compound & symmetry & method & remark & total magnetic moment per atom [μB per atom] \\
\hline
tetragonal TmScMn2C2 & P-4m2 & r²SCAN & 4f moments left out & 0.00 \\
monoclinic CaMgSc2Ti5V6N15 & C2 & r²SCAN & - & 0.00 \\
ScRuSn & I4/mmm & r²SCAN & - & 0.00 \\
FePbTeO6 & P312 & PBEsol & - & 0.22 \\
orthorhombic LiZn5F12 & Cmmm & r²SCAN & - & 0.06 \\
KTa2Se4 & Pm & PBEsol & - & 0.00 \\
monoclinic K2LiU2S6 & C2/m & r2SCAN+rVV10 & - & 0.27 \\
cubic Bi3ReO8 & Ia-3 & HSE06 & - & 0.00 \\
HgUI4 & C2/c & r2SCAN+rVV10 & - & 0.00 \\
hexagonal Mn2Ta9S6 & P-62m & r²SCAN & - & 0.00 \\
rhombohedral Ir4Co & R-3m & r2SCAN-L & - & 0.36 \\
monoclinic SrEu2NpO6 & C2/m & r2SCAN+U & - & 0.00 \\
CsP3O8 & P-3 & r2SCAN+rVV10 & - & 0.00 \\
half-Heusler ErPdBi & - & PBEsol & - & 0.89 \\
AlTiTaO6 & P42nm & r²SCAN & - & 0.00 \\
tetragonal Sr2MnIr4Ge3 & P-4m2 & r²SCAN & - & 0.00 \\